Calculated properties

Ba3Ga2 (C2/c), (110) surface, 18.4 Å film by r2SCAN+SOC -> work function 2.22 eV
tetragonal LaPdAgSn2 (P4/nmm), (100)-oriented surface, 9.1 Å thick film by DFT-r2SCAN -> work function 4.10 eV
tetragonal CePd2Si2 (I4/mmm), (100)-oriented surface, 8.3 Å thick film by DFT (LDA) -> work function 4.16 eV
trigonal YScAg2Sn2 (P3m1), (0001)-oriented surface, a half-occupied layer of Y termination above Ag by DFT-r2SCAN -> work function 2.26 eV
CoSe, sheet, two layers, turned 180°, Se over Co by DFT-r2SCAN -> work function 4.52 eV
Sc2IrIn8 (P4/mmm), (113) surface by DFT-r2SCAN -> work function 4.19 eV
Ru2TiSi (Fm-3m), (110) surface, ending in Ru2TiSi over Ru2TiSi by DFT-r2SCAN -> work function 4.36 eV
cubic ScRuPdGa (F-43m), (100)-oriented surface, a half-occupied layer of RuPd termination above ScGa by DFT-r2SCAN -> work function 3.69 eV
tetragonal Pd5ZnSe (P4/mmm), (100)-oriented surface, Pd3Se termination above Pd2Zn by DFT-r2SCAN -> work function 4.88 eV
HfFe3Co8Ga4 (R-3m), (11-20) surface by DFT-r2SCAN -> work function 4.56 eV
tetragonal ThNi2Si2 (I4/mmm), (112)-oriented surface, spin polarisation off by DFT-r2SCAN -> work function 4.06 eV
RhPd2Be3 (P-3m1), (10-12) surface by DFT-r2SCAN -> work function 4.78 eV
rhombohedral Ti2W5 (R-3m), (11-20)-oriented surface, Ti2W5 termination above Ti2W5 by DFT-r2SCAN -> work function 4.79 eV
tetragonal BaRh4Sn6 (I-42m), (001)-oriented surface, 9.6 Å thick film by DFT-HSE06 -> work function 4.33 eV
tetragonal CaLaS2 (P4/mmm), (110)-oriented surface, 14.3 Å thick film by HISS+SOC -> work function 1.79 eV
skutterudite SrRu4Sb12, (110)-oriented surface, a half-occupied layer of Sb termination above Sb by DFT-r2SCAN -> work function 4.60 eV